DFT results

Tl5GaBr6 (C2/m) was studied in r²SCAN+rVV10, where its V/N equals 34.9 Å^3/atom.
NbSc2NaO6 (R3) was studied in HSE06 hybrid DFT, where its calculated bandgap equals 5.39 eV.
ZnPd9Ta2 (P4/mmm) was studied in r2SCAN meta-GGA, where its V/N equals 15.0 Å^3/atom.
A (10-10) slab of AgCs3I2 (P-3m1) was studied in r2SCAN meta-GGA, where its surface formation energy equals 0.15 J/m^2.
Within r²SCAN, against HSE06's band edges, a substitutional silicon impurity at the tellurium site (SiTe) in SrTe3O8 (P42/m) is found to have an acceptor energy level EA measured from the top of the valence band of 2.34 eV.
Within r²SCAN+rVV10, CuC8H16S4I (I4) is found to have a 3d orbital population per Cu atom (occupied states) of 9.8, a centre of gravity of the occupied Cu 3d states with respect to the top of the valence band of -1.40 eV, a 2p orbital population per C atom (occupied states) of 3.2, a 1s orbital population per H atom (occupied states) of 0.6, a centre of gravity of the occupied H 1s states with respect to the top of the valence band of -6.88 eV and a 3p orbital population per S atom (occupied states) of 4.1.
Within r²SCAN+rVV10, orthorhombic Sb2Se3 (101) on tetragonal PrOBr (001) is found to have a W_sep of 0.19 J/m^2, a shortest film–substrate distance of 3.47 angstrom and an interface dipole potential step ΔV of -0.09 eV.
MnAg2LaCl8 (P-1) was studied in r²SCAN+U+rVV10, where its formation energy equals -1.48 eV per atom.